formula  space group  case  functional  remark  result
Sr$_{3}$Ag$_{2}$I$_{8}$  C2/m  -  r²SCAN+rVV10  -  n(Ag 4d) per atom summed over filled states 9.9; VBM-referenced center of mass of the occupied Ag 4d partial DOS -2.44 eV; n(I 5p) per atom summed over filled states 5.7; VBM-referenced center of mass of the occupied I 5p partial DOS -1.29 eV
FePd$_{6}$Ni$_{2}$  Fmmm  +1.2% equibiaxial strain in (001)  PBEsol+DMFT  -  highest long-lived on-site d-electron moment in the paramagnetic (PM) phase 2.998 Bohr magnetons; highest instantaneous on-site magnetic moment of the d electrons 3.113 Bohr magnetons
HgCdS$_{2}$  Pmn2$_{1}$  iron incorporated on the cadmium sublattice, in the growth environment that most promotes this defect  r²SCAN+rVV10 with HSE06 band edges  -  formation energy (E$_{F}$ = E$_{g}$/2) 0.08 eV
Sc$_{6}$Zn$_{23}$Si  Fm$\bar{3}$m  -  r2SCAN meta-GGA  -  Im ε$_{inter}$ at ħω = 0.5 eV 100; Im ε$_{inter}$ at ħω = 0.75 eV 77; Im ε$_{inter}$ at ħω = 1 eV 51; Im ε$_{inter}$ at ħω = 1.25 eV 33; Im ε$_{inter}$ at ħω = 1.5 eV 23; Im ε$_{inter}$ at ħω = 2 eV 22
Al2Pd2Sm  P4/nmm  -  r2SCAN meta-GGA  4f moments left out  total magnetic moment per atom 0.00 μB/atom
Mn2HfTe4  C2/m  -  HSE06 hybrid DFT  -  calculated minimum vertical gap between the valence and conduction bands 0.36 eV
MgSn$_{2}$O$_{5}$  Cmc2$_{1}$  -  HSE06 hybrid DFT  -  calculated minimum vertical gap between the valence and conduction bands 3.88 eV; ρ$_{calc}$ 5.49 g/cm³; energy relative to competing phases 53 meV atom⁻¹
(001)-oriented Zn$_{3}$Mn$_{3}$O$_{8}$ surface  C2/m  outermost layer a half layer of Mn, subsurface Zn  r2SCAN meta-GGA  -  magnetization integrated within the sphere around each topmost Mn atom 3.77 Bohr magnetons
AgCu$_{2}$GeF$_{8}$  P$\bar{1}$  -  r2SCAN meta-GGA  -  formation energy per atom -1.94 eV/atom
Lu$_{3}$As$_{2}$Se  I4/mmm  -  r²SCAN+rVV10  -  ρ$_{calc}$ 9.36 g/cm³; energy relative to competing phases 13 meV atom⁻¹; E$_{coh}$ 5.57 eV/atom; electronic density of states at the Fermi level N(E$_{F}$) 0.23 per eV per atom
AuSn$_{3}$Sb$_{2}$  Immm  -  r²SCAN+rVV10  -  hyperbolic spectral bandwidth Δ(ħω) 0.00 eV; average interband ε₂ between 800 and 2500 nm 77
Mg$_{2}$Zr$_{4}$CN  P$\bar{3}$m1  -  r2SCAN meta-GGA  -  lattice parameter along the a axis 3.319 Å; c 15.63 Å; ρ$_{calc}$ 4.897 g/cm³; avg. NN distance r$_{NN}$ 2.524 Å
WC-type MoN  P$\bar{6}$m2  +1.5% shear deformation between [1$\bar{1}$00] and [11$\bar{2}$0]  r2SCAN meta-GGA  -  electronic density of states near the Fermi level (within about 0.2 eV) 0.534 states/eV per atom; mean Fermi speed 6.442 10⁵ m/s; E(ε) − E(0) 1.634 meV atom⁻¹; shear stress 3.483 GPa
TaPdPt$_{3}$  C2/c  -  r2SCAN meta-GGA  -  average volume of tantalum atoms by Bader partitioning 12.0 Å³; average volume of palladium atoms by Bader partitioning 14.5 Å³; average volume of platinum atoms by Bader partitioning 16.9 Å³
NaBa$_{3}$OsO$_{6}$  R$\bar{3}$c  -  r²SCAN shifted to the HSE06 gap  -  photon energy hν at the 1 per micron onset of direct absorption 2.79 eV; calculated excess of the optical onset over the energy gap 0.02 eV; photon energy hν at the 10 per micron onset of direct absorption 2.88 eV; direct absorption coefficient at 589 nm 0.00 per μm; ideal solar cell efficiency for a 0.5 μm thick absorber with direct absorption only 4.5 %
GaAl$_{2}$P$_{3}$  Immm  using the GaAl$_{2}$As$_{3}$ cell parameters  WC  -  calculated energy band gap 0.00 eV
monoclinic Ag$_{2}$CO$_{3}$  -  gallium incorporated on the silver sublattice, site fraction 1/12  HSE06 hybrid DFT  doubtful: it includes the strain energy of another functional's geometry  substitution energy -1.18 eV
VMn$_{5}$C$_{2}$  P2$_{1}$/m  -  r2SCAN meta-GGA  -  maximum local moment m$_{max}$ 2.78 Bohr magnetons; saturation magnetization 0.00 T; abs((N_↑ − N_↓)/(N_↑ + N_↓)) at E$_{F}$ 0.00 %
MgRuGa  Pmmm  -  SevenNet-l3i5 (machine-learned potential)  -  lowest zone-center optical phonon frequency (negative if imaginary) 82.97 1/cm
(110)-oriented Rb$_{4}$HfTe$_{4}$ surface  I$\bar{4}$2m  t$_{film}$ = 15.7 Å  r²SCAN+SOC  doubtful: it includes the strain energy of another functional's geometry  γ$_{surf}$ 0.21 J m-2
Co$_{3}$RuAg$_{6}$Cu$_{6}$  Pm  +0.5% [100] uniaxial strain  r2SCAN meta-GGA  doubtful  atomic volume 13.9 Å³ per atom
Y4RuTe3  Cmmm  -  r²SCAN+rVV10  -  hyperbolic spectral bandwidth Δ(ħω) 0.03 eV; average interband ε₂ between 800 and 2500 nm 5.7
Sr2Pt7O18  P-1  -  HSE06 hybrid DFT  -  calculated minimum vertical gap between the valence and conduction bands 0.68 eV
(001)-oriented InGa$_{2}$AlO$_{6}$ surface  C2/c  t$_{film}$ = 10.4 Å  HSE06 hybrid DFT  -  avg. NN distance r$_{NN}$ 1.839 Å; slab thickness between the outermost nuclei 9.697 Å; shortest interatomic distance 1.730 Å
SrGaSn  P$\bar{6}$m2  -  r2SCAN meta-GGA  -  Im ε$_{inter}$ at ħω = 3 eV 14; Im ε$_{inter}$ at ħω = 5 eV 5.6
VRe$_{3}$Te$_{8}$  R$\bar{3}$m  -  vdW-DF-C09  doubtful: it includes the strain energy of another functional's geometry  formation energy per atom 0.20 eV/atom
In(SeO$_{4}$)F  C2/m  -  r2SCAN meta-GGA  -  electron effective mass m* 0.48 m₀
C26H12Br4FeO2S12  C2/c  -2% biaxial strain in the (001) plane  r2SCAN meta-GGA  -  electronic density of states near the Fermi level (within about 0.4 eV) 0.101 states/eV per atom; degree of spin polarisation around E$_{F}$ -31.16 %; largest atomic spin magnetic moment 3.837 Bohr magnetons
β-Si3N4  P63/m  interstitial Pd  HSE06 hybrid DFT  -  (+2/+1) charge transition level above the VBM 0.35 eV; (+2/+1) charge transition level below the CBM 5.42 eV; (+1/0) charge transition level above the VBM 2.02 eV; (+1/0) charge transition level below the CBM 3.75 eV; (0/−1) charge transition level above the VBM 5.13 eV; (0/−1) charge transition level below the CBM 0.64 eV
CaAl$_{2}$O$_{4}$  P2$_{1}$/m  magnesium incorporated on the aluminum sublattice, site multiplicity 2, Wyckoff letter e, coordinates 0.35 0.25 0.87  r²SCAN with HSE06 band edges  further charges may be stable  (0/−1) charge transition level above the VBM 1.50 eV; (0/−1) charge transition level below the CBM 5.38 eV
Ta$_{2}$PdS$_{6}$  C2/m  nitrogen incorporated on the sulfur sublattice, Wyckoff position 4i (0.34, 0, 0.46)  r²SCAN+rVV10 with HSE06 band edges  -  (0/−1) charge transition level above the VBM 0.01 eV; (0/−1) charge transition level below the CBM 0.29 eV
PdAu$_{2}$SiSe$_{4}$  Ibam  temperature: 300  Boltzmann equation in r²SCAN+rVV10  -  r2SCAN BTE lattice thermal conductivity at room temperature, averaged over x, y and z 2.12 W/m·K; lattice thermal conductivity along the least conductive direction at room temperature (BTE, r2SCAN) 0.78 W/m·K; κ$_{L}$,max/κ$_{L}$,min at room temperature (r2SCAN, BTE) 3.74; r2SCAN Boltzmann-equation mean phonon linewidth relative to frequency at room temperature 2.58 %; relative coherence contribution to the lattice thermal conductivity at room temperature (BTE, r2SCAN) 3.34 %